| compound | symmetry | method | result |
|---|---|---|---|
| Zn9IrRh2 | P-1 | DFT (r2SCAN) | Im ε_inter at ħω = 0.5 eV 87; Im ε_inter at ħω = 0.75 eV 47; Im ε_inter at ħω = 1 eV 33; Im ε_inter at ħω = 1.25 eV 27; Im ε_inter at ħω = 1.5 eV 22; Im ε_inter at ħω = 2 eV 18 |
| Sc5S7 | C2/m | DFT (r2SCAN) | Im ε_inter at ħω = 0.5 eV 5.2; Im ε_inter at ħω = 0.75 eV 6.1; Im ε_inter at ħω = 1 eV 4.6; Im ε_inter at ħω = 1.25 eV 3.4; Im ε_inter at ħω = 1.5 eV 2.0; Im ε_inter at ħω = 2 eV 0.67 |
| In5Zr | Cm | DFT (r2SCAN) | Im ε_inter at ħω = 0.5 eV 99; Im ε_inter at ħω = 0.75 eV 66; Im ε_inter at ħω = 1 eV 59; Im ε_inter at ħω = 1.25 eV 52; Im ε_inter at ħω = 1.5 eV 49; Im ε_inter at ħω = 2 eV 37 |
| Zn4Au3Cu4 | Immm | DFT (r2SCAN) | Im ε_inter at ħω = 0.5 eV 52; Im ε_inter at ħω = 0.75 eV 28; Im ε_inter at ħω = 1 eV 20; Im ε_inter at ħω = 1.25 eV 16; Im ε_inter at ħω = 1.5 eV 9.6; Im ε_inter at ħω = 2 eV 4.5 |
| CaB2C2 | P4/mbm | DFT (r2SCAN) | Im ε_inter at ħω = 3 eV 4.2; Im ε_inter at ħω = 5 eV 2.9 |
| GaCoMnTi | Pmmm | DFT (r2SCAN) | Im ε_inter at ħω = 3 eV 21; Im ε_inter at ħω = 5 eV 9.6 |
| CaMgAu4Sn2 | R-3m | DFT (r2SCAN) | Im ε_inter at ħω = 3 eV 11; Im ε_inter at ħω = 5 eV 4.4 |
| Pt4PdY | P-6m2 | DFT (r2SCAN) | Im ε_inter at ħω = 3 eV 12; Im ε_inter at ħω = 5 eV 6.4 |
| Cu9Mg2Ca | P63/mmc | DFT (r2SCAN) | Im ε_inter at ħω = 0.5 eV 133; Im ε_inter at ħω = 0.75 eV 86; Im ε_inter at ħω = 1 eV 36; Im ε_inter at ħω = 1.25 eV 17; Im ε_inter at ħω = 1.5 eV 11; Im ε_inter at ħω = 2 eV 8.4 |
| Al2NiCo | P4/mmm | DFT (r2SCAN) | Im ε_inter at ħω = 3 eV 11; Im ε_inter at ħω = 5 eV 9.3 |
| Ti5SiSb3 | P63/mcm | DFT (r2SCAN) | Im ε_inter at ħω = 0.5 eV 71; Im ε_inter at ħω = 0.75 eV 54; Im ε_inter at ħω = 1 eV 48; Im ε_inter at ħω = 1.25 eV 33; Im ε_inter at ħω = 1.5 eV 23; Im ε_inter at ħω = 2 eV 16 |
| AlCuRuSc | Pmmm | DFT (r2SCAN) | Im ε_inter at ħω = 0.5 eV 19; Im ε_inter at ħω = 0.75 eV 22; Im ε_inter at ħω = 1 eV 23; Im ε_inter at ħω = 1.25 eV 21; Im ε_inter at ħω = 1.5 eV 16; Im ε_inter at ħω = 2 eV 16 |
| Al2Pt2Sr | P4/nmm | DFT (r2SCAN) | Im ε_inter at ħω = 0.5 eV 90; Im ε_inter at ħω = 0.75 eV 58; Im ε_inter at ħω = 1 eV 32; Im ε_inter at ħω = 1.25 eV 27; Im ε_inter at ħω = 1.5 eV 19; Im ε_inter at ħω = 2 eV 13 |
| Pt2TaGa | P4/mmm | DFT (r2SCAN) | Im ε_inter at ħω = 0.5 eV 48; Im ε_inter at ħω = 0.75 eV 40; Im ε_inter at ħω = 1 eV 36; Im ε_inter at ħω = 1.25 eV 29; Im ε_inter at ħω = 1.5 eV 22; Im ε_inter at ħω = 2 eV 16 |
| BaGa2Si2 | Cmcm | DFT (r2SCAN) | Im ε_inter at ħω = 0.5 eV 20; Im ε_inter at ħω = 0.75 eV 9.8; Im ε_inter at ħω = 1 eV 9.9; Im ε_inter at ħω = 1.25 eV 12; Im ε_inter at ħω = 1.5 eV 13; Im ε_inter at ħω = 2 eV 20 |
| Zn8Pt2Rh | Immm | DFT (r2SCAN) | Im ε_inter at ħω = 3 eV 12; Im ε_inter at ħω = 5 eV 8.3 |
| Cu9YLa2 | R-3m | DFT (r2SCAN) | Im ε_inter at ħω = 0.5 eV 134; Im ε_inter at ħω = 0.75 eV 70; Im ε_inter at ħω = 1 eV 51; Im ε_inter at ħω = 1.25 eV 38; Im ε_inter at ħω = 1.5 eV 28; Im ε_inter at ħω = 2 eV 16 |
| Lu3As2Se | P-3m1 | DFT (r2SCAN) | Im ε_inter at ħω = 0.5 eV 27; Im ε_inter at ħω = 0.75 eV 5.2; Im ε_inter at ħω = 1 eV 1.7; Im ε_inter at ħω = 1.25 eV 0.80; Im ε_inter at ħω = 1.5 eV 0.47; Im ε_inter at ħω = 2 eV 2.8 |
| InMnMoC | P-3m1 | DFT (r2SCAN) | Im ε_inter at ħω = 0.5 eV 26; Im ε_inter at ħω = 0.75 eV 19; Im ε_inter at ħω = 1 eV 24; Im ε_inter at ħω = 1.25 eV 24; Im ε_inter at ħω = 1.5 eV 31; Im ε_inter at ħω = 2 eV 23 |
| Ga4ZnIr | I4/mcm | DFT (r2SCAN) | Im ε_inter at ħω = 3 eV 18; Im ε_inter at ħω = 5 eV 10 |
| Ga12RhSc3 | P4/mmm | DFT (r2SCAN) | Im ε_inter at ħω = 0.5 eV 114; Im ε_inter at ħω = 0.75 eV 64; Im ε_inter at ħω = 1 eV 45; Im ε_inter at ħω = 1.25 eV 44; Im ε_inter at ħω = 1.5 eV 41; Im ε_inter at ħω = 2 eV 33 |
| Sc4Pt2In5 | P2/m | DFT (r2SCAN) | Im ε_inter at ħω = 3 eV 12; Im ε_inter at ħω = 5 eV 8.3 |
| LiYCu2P2 | P-3m1 | DFT (r2SCAN) | Im ε_inter at ħω = 0.5 eV 1.3; Im ε_inter at ħω = 0.75 eV 6.5; Im ε_inter at ħω = 1 eV 10; Im ε_inter at ħω = 1.25 eV 15; Im ε_inter at ħω = 1.5 eV 16; Im ε_inter at ħω = 2 eV 15 |
| RuMo2Nb3 | Cmmm | DFT (r2SCAN) | Im ε_inter at ħω = 3 eV 23; Im ε_inter at ħω = 5 eV 19 |